DFT results

Task: estimate the PET-MAD, harmonic, on a structure that the potential relaxed and DFT didn't result for MoNiIrSi$_2$ in No. 11.
Answer: wavenumber of the lowest-lying q = 0 optical phonon computed with an ML potential (negative for an unstable mode) 4 cm⁻¹, ω$_{max}$(Γ) (MLIP, no LO-TO splitting) 485 cm⁻¹, lowest cell-doubling zone-boundary phonon frequency (MLIP, imaginary modes shown as negative) -5 cm⁻¹ and maximum phonon frequency (machine-learning potential) 508 cm⁻¹

Q: What does PET-OMat, harmonic, on a structure that the potential relaxed and DFT didn't give for La$_2$FeS$_4$ in No. 119?
A: The wavenumber of the lowest-lying q = 0 optical phonon computed with an ML potential (negative for an unstable mode) is 61 cm⁻¹, the ω$_{max}$(Γ) (MLIP, no LO-TO splitting) is 296 cm⁻¹, the lowest cell-doubling zone-boundary phonon frequency (MLIP, imaginary modes shown as negative) is 33 cm⁻¹, the wavenumber of the largest imaginary mode from a machine-learned force field (written as negative, 0 if absent) is 0 cm⁻¹, the maximum phonon frequency (machine-learning potential) is 296 cm⁻¹ and the MLIP-predicted mean phonon wavenumber is 175 cm⁻¹.

Task: estimate the PET-MAD, harmonic, on a structure that the potential relaxed and DFT didn't result for HfSi$_3$ in No. 51.
Answer: wavenumber of the lowest-lying q = 0 optical phonon computed with an ML potential (negative for an unstable mode) 44 cm⁻¹, ω$_{max}$(Γ) (MLIP, no LO-TO splitting) 509 cm⁻¹, lowest cell-doubling zone-boundary phonon frequency (MLIP, imaginary modes shown as negative) 13 cm⁻¹, wavenumber of the largest imaginary mode from a machine-learned force field (written as negative, 0 if absent) 0 cm⁻¹, maximum phonon frequency (machine-learning potential) 509 cm⁻¹ and MLIP-predicted mean phonon wavenumber 259 cm⁻¹

Q: What does a learned potential, harmonic, on a structure that the potential relaxed and DFT didn't give for La$_2$YTa$_2$SbO$_{12}$ in No. 15?
A: The wavenumber of the lowest-lying q = 0 optical phonon computed with an ML potential (negative for an unstable mode) is 83 cm⁻¹, the ω$_{max}$(Γ) (MLIP, no LO-TO splitting) is 821 cm⁻¹, the lowest cell-doubling zone-boundary phonon frequency (MLIP, imaginary modes shown as negative) is 46 cm⁻¹, the wavenumber of the largest imaginary mode from a machine-learned force field (written as negative, 0 if absent) is 0 cm⁻¹, the maximum phonon frequency (machine-learning potential) is 835 cm⁻¹ and the MLIP-predicted mean phonon wavenumber is 360 cm⁻¹.

Task: estimate the PET-MAD, harmonic, on a structure that the potential relaxed and DFT didn't result for YScF6 in P21/m.
Answer: wavenumber of the lowest-lying q = 0 optical phonon computed with an ML potential (negative for an unstable mode) 39 cm⁻¹, ω$_{max}$(Γ) (MLIP, no LO-TO splitting) 639 cm⁻¹, lowest cell-doubling zone-boundary phonon frequency (MLIP, imaginary modes shown as negative) 19 cm⁻¹, wavenumber of the largest imaginary mode from a machine-learned force field (written as negative, 0 if absent) 0 cm⁻¹, maximum phonon frequency (machine-learning potential) 642 cm⁻¹ and MLIP-predicted mean phonon wavenumber 285 cm⁻¹

Q: What does a learned potential, harmonic, on a structure that the potential relaxed and DFT didn't give for Fe$_3$CrV$_4$O$_{16}$ in No. 10?
A: The wavenumber of the lowest-lying q = 0 optical phonon computed with an ML potential (negative for an unstable mode) is 101 cm⁻¹, the ω$_{max}$(Γ) (MLIP, no LO-TO splitting) is 990 cm⁻¹, the lowest cell-doubling zone-boundary phonon frequency (MLIP, imaginary modes shown as negative) is 67 cm⁻¹, the wavenumber of the largest imaginary mode from a machine-learned force field (written as negative, 0 if absent) is 0 cm⁻¹, the maximum phonon frequency (machine-learning potential) is 997 cm⁻¹ and the MLIP-predicted mean phonon wavenumber is 411 cm⁻¹.

Task: estimate the PET-MAD, harmonic, on a structure that the potential relaxed and DFT didn't result for La$_2$PdAg$_2$Bi$_4$ in No. 129.
Answer: wavenumber of the lowest-lying q = 0 optical phonon computed with an ML potential (negative for an unstable mode) -5 cm⁻¹, ω$_{max}$(Γ) (MLIP, no LO-TO splitting) 160 cm⁻¹, lowest cell-doubling zone-boundary phonon frequency (MLIP, imaginary modes shown as negative) -11 cm⁻¹, wavenumber of the largest imaginary mode from a machine-learned force field (written as negative, 0 if absent) -11 cm⁻¹ and maximum phonon frequency (machine-learning potential) 160 cm⁻¹